trigonal VNbCSn (No. 164), neutral Vac_C (next to 6 Nb), 32-atom supercell, referenced to the pure elements | r2SCAN+SOC (remark: doubtful) | formation enthalpy 2.04 eV
c-zirconium(IV) nitride (No. 220) | HSE06 with spin–orbit coupling | intrinsic carrier concentration at 900 K 6.5e+15 cm⁻³
trigonal Zr3SSe3Te2 (No. 156), (0001) plane strained biaxially by +1.2% | HSE06+D3(BJ) (remark: doubtful) | calculated E_gap 0.22 eV
tetragonal silver gallium oxide (AgGaO2) (No. 115) | r2SCAN | magnetic moment per atom 0.00 Bohr magnetons per atom